{"compound": "VCl5 (vanadium pentachloride)", "space_group": "P-1", "method": "r2SCAN+rVV10", "remark": "without LO-TO splitting", "highest phonon wavenumber at q = 0 (without LO–TO splitting) [1/cm]": 425}
{"compound": "Ba3ZrIr2O9", "space_group": "P63/mmc", "method": "DFT-r2SCAN", "rms displacement of Ba along c at 298 K [angstrom]": 0.085, "square root of the mean-square displacement (MSD) of Ba along an axis normal to c at 298 K [angstrom]": 0.079, "rms displacement of Zr along c at 298 K [angstrom]": 0.054, "square root of the mean-square displacement (MSD) of Zr along an axis normal to c at 298 K [angstrom]": 0.056, "rms displacement of Ir along c at 298 K [angstrom]": 0.048, "square root of the mean-square displacement (MSD) of Ir along an axis normal to c at 298 K [angstrom]": 0.052}
{"compound": "Sc2Pt3Si2", "space_group": "Pbam", "system": "neutral vacant scandium site (Va_{Sc}), μ_Sc at the Sc-rich limit", "method": "DFT-r2SCAN", "E_f [eV]": 3.82}
{"compound": "HfZr2Fe6Al3", "space_group": "Immm", "method": "DFT-r2SCAN", "remark": "doubtful: the cells may be in different spin or electronic states, so their differences needn't come from the stated change", "density of states N(E) averaged over approximately E_F ± 0.4 eV [states/eV per atom]": 0.943, "electron spin polarization in an energy window around E_F [%]": -43.84, "maximum atom-resolved spin moment [Bohr magnetons]": 2.605, "energy relative to the composition-weighted average of HfFe2Al and ZrFe2Al in their Fm-3m forms [meV/atom]": 1.224}
{"compound": "In6IBr5", "space_group": "C2/m", "method": "r2SCAN with spin–orbit coupling", "spin splitting ΔE_VB [meV]": 0.00, "valence-band linear Rashba/Dresselhaus spin-splitting coefficient [eV Å]": 0.00, "spin-orbit-induced spin splitting in the conduction band [meV]": 0.00, "conduction band spin splitting parameter α_c [eV Å]": 0.00}
{"compound": "CaAlSiH", "space_group": "P3m1", "system": "(11-20) surface, 8.2 Å film", "method": "DFT-r2SCAN", "surface ionization potential (IP) [eV]": 4.34}
{"compound": "MnIn2HfO6", "space_group": "R3", "method": "r2SCAN+U", "cell volume per atom [A^3/atom]": 12.5}
{"compound": "Gd2OSeF2", "space_group": "P63/m", "system": "calculated at 300 K", "method": "DFT-r2SCAN", "v_median of heat carriers along the axis of smallest κ [km s⁻¹]": 1.7, "median lifetime of heat-carrying phonons along the direction of lowest thermal conductivity [ps]": 26}
{"compound": "Zr2Ta3NbN2", "space_group": "P4mm", "method": "DFT-PBEsol", "E_form [eV atom⁻¹]": -0.95}
{"compound": "Cd3Y3Au2Ag", "space_group": "P-62m", "method": "DFT-PBEsol", "density of states N(E) averaged over approximately E_F ± 0.4 eV [states/eV per atom]": 0.656, "maximum phonon frequency at Γ (simulation cell) [1/cm]": 166.9}
{"compound": "Na2GaCrO4", "space_group": "P2/m", "method": "r2SCAN+U", "⟨V_Bader⟩(Na) [Å³]": 7.5, "⟨V_Bader⟩(Ga) [Å³]": 7.2, "⟨V_Bader⟩(Cr) [Å³]": 7.8, "⟨V_Bader⟩(O) [Å³]": 12.9}
{"compound": "Ta2Cr4Al3C3", "space_group": "C2/c", "method": "DFT-r2SCAN", "plasma frequency [eV]": 1.77, "rms band velocity at the Fermi level [×10⁵ m/s]": 2.32, "ρ_0 × λ [×10⁻¹⁶ Ω m²]": 39.7, "lowest plasma frequency ω_p [eV]": 1.10, "maximum plasma frequency [eV]": 2.18, "electrical resistivity times electron mean free path (ρ·λ) for transport along the best axis [×10⁻¹⁶ Ω m²]": 27.7}
{"compound": "ordered Ga0.8Al0.2Sb", "space_group": "R3m", "system": "valence-band holes", "method": "HSE06 with spin–orbit coupling", "absolute Seebeck coefficient S(T = 300 K) at doping level N = 1e+18 cm⁻³ [μV/K]": 395, "absolute Seebeck coefficient S(T = 300 K) at doping level N = 1e+19 cm⁻³ [μV/K]": 207, "absolute Seebeck coefficient S(T = 300 K) at doping level N = 1e+20 cm⁻³ [μV/K]": 67}
{"compound": "Pd4Pt4Ga", "space_group": "I4/mmm", "method": "DFT-r2SCAN", "palladium electric field gradient (V_zz) [×10²¹ V/m²]": 1.74, "modulus of the palladium nuclear quadrupole coupling e²Qq/h [MHz]": 27.7, "highest NQR transition frequency for Pd [MHz]": 7.43, "gallium electric field gradient (V_zz) [×10²¹ V/m²]": 1.09, "η_Q(Ga)": 0.00}
{"compound": "Mn4Ir2GaSi", "space_group": "P-4m2", "method": "r2SCAN with spin–orbit coupling", "spin contribution to the magnetization [T]": 0.11}
{"compound": "La2RuAu", "space_group": "P2/m", "method": "DFT-r2SCAN", "real permittivity ε′ at 633 nm": -1.1, "dielectric loss factor ε″ at 633 nm wavelength": 27}